Computed values

| formula | space group | functional | remark | result |
|---|---|---|---|---|
| Cd₃Ag₅ | Cmmm | r²SCAN+rVV10 | - | volume of the unit cell (Z = 2) 287.4 Å³ |
| Al₂GaInN₄ | P1 | PET-OMat-S (machine-learned potential) | - | cell volume V (16 atoms) 193.8 Å³ |
| Ta2NbC3 | P-3m1 | PBE | - | unit cell volume (6 atoms) 67.40 Å³ |
| CsH2I | Pmmn | PET-OMAD-S (machine-learned potential) | - | cell volume V 234.7 Å³; number of formula units Z 2; volume per atom 29.34 Å³ |
| Mn₂Bi₂Cs₉Cl₇ | I4/mmm | r²SCAN+rVV10 | - | cell volume V (40 atoms) 1604 Å³; volume per atom 40.10 Å³ |
| Rh₂GdSi₂ | I4/mmm | optB86b-vdW | - | conventional cell volume 164.3 Å³; number of formula units Z 2; volume per atom 16.43 Å³ |
| Zr₂HfSe₆ | R3̄ | PBE+D3(BJ) | - | unit cell volume (hexagonal axes, Z = 3) 656.5 Å³; volume per atom 24.31 Å³ |
| Ta4NiCo | I422 | HSE06 | - | cell volume V (Z = 2) 184.1 Å³; volume per atom 15.34 Å³ |
| WTiRuNi | Pmmm | PET-OMat-S (machine-learned potential) | - | volume of the unit cell (4 atoms) 56.55 Å³ |
| RuTiBaAs₂ | I4̄m2 | mBEEF | - | cell volume 218.1 Å³; number of atoms in the cell 10; volume per atom 21.81 Å³ |
| Sc4BSe3 | Cmmm | MACE-MPA-0 (machine-learned potential) | - | volume of the unit cell (16 atoms) 304.3 Å³ |
| uranium diantimonide | P4/nmm | PBEsol | not the ground state | unit cell volume (6 atoms) 153.9 Å³ |
| Cs9In5Si7O26 | P1 | r²SCANh | - | cell volume (47 atoms) 815.5 Å³ |
| ZrSn₄S₁₀ | P3̄m1 | rev-vdW-DF2 | - | volume of the unit cell (15 atoms) 343.1 Å³ |
| FeRuBi₂O₆ | Cm | PBEsol | - | unit cell volume 252.3 Å³; number of atoms in the cell 20 |
| Sn₂La₂Sr | P4/mbm | PBEsol | - | cell volume (10 atoms) 328.9 Å³ |
| TaNi₂Si | P6₃/mmc | r2SCAN | - | cell volume 101.6 Å³; number of formula units Z 2 |
| Ti₂Si₃C₅ | P3m1 | SevenNet-0 (machine-learned potential) | - | volume of the conventional unit cell 114.4 Å³; number of formula units Z 1 |
| NiSc₂Si₂ | Immm | r2SCAN | - | conventional cell volume 161.1 Å³; number of formula units Z 2 |
| CsKNb2O6 | R3m | r²SCAN+D3(BJ)-ATM | - | unit cell volume (hexagonal axes) 419.3 Å³; number of formula units Z 3; volume per atom 13.98 Å³ |
| Ge₂TeS | R3m | r²SCAN+rVV10 | - | conventional cell volume (hexagonal axes, 12 atoms) 285.2 Å³ |
| rutile TiO2 | P42/mnm | PBE0 | - | unit cell volume 61.74 Å³; number of formula units Z 2 |
| NiCoHfY | Pmc2₁ | PBE | - | unit cell volume (8 atoms) 142.9 Å³; volume per atom 17.87 Å³ |
| B₂AsP | P4̄m2 | r2SCAN | - | unit cell volume 50.53 Å³; number of formula units Z 1; volume per atom 12.63 Å³ |
| C₅H₂S₄ | P2₁2₁2₁ | r²SCAN+rVV10 | - | volume of the conventional unit cell (Z = 4) 670.1 Å³ |
| ZrCdRbF₇ | Cmcm | PBE0 | - | volume of the conventional unit cell 655.6 Å³; number of atoms in the cell 40; volume per atom 16.39 Å³ |
| Y₄BSe₃ | R3̄m | r2SCAN | - | conventional cell volume (hexagonal axes, 24 atoms) 552.0 Å³; volume per atom 23.00 Å³ |
| TaAgS₃ | Amm2 | PBEsol | - | volume of the unit cell 189.7 Å³; number of atoms in the cell 10 |
| Cr₂FeLi₃O₆ | C2/m | r2SCAN | - | cell volume V 211.0 Å³; number of atoms in the cell 24 |
| In2PAs | P-4m2 | PBEsol | - | cell volume (4 atoms) 107.1 Å³ |
| AgLi₂NaI₄ | Aem2 | PBEsol | - | cell volume V (Z = 4) 1114 Å³; volume per atom 34.81 Å³ |
| Ti3RuPt2Fe3Al3 | Imm2 | PET-OMat-S (machine-learned potential) | - | unit cell volume (Z = 2) 324.7 Å³; volume per atom 13.53 Å³ |